{"formula": "orthorhombic lanthanum bismuth sulfide (La4Bi2S9)", "sg": "Pnma, No. 62", "case": "(201)-oriented surface, terminated by LaS over S and La", "xc": "r2SCAN+rVV10", "S surface-atom displacement along the outward normal, referenced to the slab center [Å]": -0.09, "La surface-atom displacement along the outward normal, referenced to the slab center [Å]": -0.49}
{"formula": "monoclinic Fe4O(PO4)2", "sg": "P21/c, No. 14", "case": "(100)-oriented surface, terminated by Fe over O, O, FeO2, FeO2P, P, O and FeO", "xc": "r2SCAN+U", "Fe surface-atom displacement along the outward normal, referenced to the slab center [Å]": -0.61}
{"formula": "triclinic potassium tin selenide (K2SnSe3)", "sg": "P-1, No. 2", "case": "(010)-oriented surface, terminated by K over Se", "xc": "r2SCAN+rVV10", "K surface-atom displacement along the outward normal, referenced to the slab center [Å]": -0.35}
{"formula": "beta-ZnP2", "sg": "P21/c, No. 14", "case": "(110)-oriented surface, terminated by 2 Zn over ZnP", "xc": "DFT-r2SCAN", "Zn surface-atom displacement along the outward normal, referenced to the slab center [Å]": -0.46}